orthorhombic Ca2CuPt2 in #71 was studied in r2SCAN, where its Cu NQCC (absolute value) equals 30.4 MHz and its position of the highest-frequency peak in the copper NQR spectrum equals 16.0 MHz.
Within HSE06, Cr_i in rhombohedral BaO3Ti is found to have an emission linewidth at room temperature for electron capture by the +3 charge state of 0.65 eV.
Negative charge carriers (e⁻) in rhombohedral GeSb2Te4 in #160 was studied in HSE06+SOC, where its peak thermoelectric power factor per relaxation time at room temperature equals 15 ×10¹⁰ W/(m K² s), its peak thermoelectric power factor per relaxation time at 600 K equals 31 ×10¹⁰ W/(m K² s) and its peak thermoelectric power factor per relaxation time at 900 K equals 41 ×10¹⁰ W/(m K² s).
Within LDA, the (110) surface of MgCdS2 in Pmc21 (14.1 Å film) is found to have a surface ionization potential of 6.39 eV.
orthorhombic IrNiRuTi in #47 was studied in r2SCAN, where its Ni NQCC (absolute value) equals 4.35 MHz, its position of the highest-frequency peak in the nickel NQR spectrum equals 2.29 MHz, its EFG tensor eigenvalue V_zz for Ru equals 3.74 ×10²¹ V/m², its Ru NQCC (absolute value) equals 41.6 MHz and its position of the highest-frequency peak in the ruthenium NQR spectrum equals 11.4 MHz.
Within r2SCAN+rVV10, melt-quenched amorphous In0.68Mg0.18Al0.14O1.41 (remark: a learned potential made the glass; this method failed its lab check; its conductivities tend to be low) is found to have an AF thermal conductivity at room temperature of 0.787 W/(m·K) and a thermal diffusivity D at room temperature of 0.316 mm²/s.
orthorhombic AlY in #63 was studied in AM05 (remark: doubtful: it includes the strain energy of another functional's geometry), where its ΔE_f equals -0.40 eV per atom.
Within r2SCAN, the (001) facet of tetragonal K2Se4TlV in #121 (film 15.3 angstroms in thickness) is found to have an E_vac − E_CBM of 4.40 eV.
trigonal InS in #156 was studied in an independent-particle absorption spectrum (r2SCAN, shifted to HSE06's gap), where its calculated offset of the absorption edge above E_g equals 1.18 eV, its birefringence at a wavelength of 589 nm equals 0.079 and its index of refraction at 589 nm equals 3.37.
Sn4SSeTe2 in R-3m (at 1.5 GPa) was studied in PET-MAD-S 1.6 (machine-learned potential) (remark: without LO-TO splitting), where its highest Γ-point phonon frequency equals 198 cm^-1.
Within r2SCAN+U, orthorhombic CrLa2O5 in #62 is found to have an oxygen 2p occupation number per atom of 4.8 and a barycentre of the filled part of the O 2p band referenced to the valence band edge E_v of -2.92 eV.
Within r2SCAN+rVV10, tetragonal InGaSb2(100) [zincblende (110)]/trigonal La2O2Se(0001) is found to have an ideal work of separation (W_sep) of 0.44 J/m², a minimum interfacial distance of 2.14 Å and an interfacial dipole shift of 1.13 eV.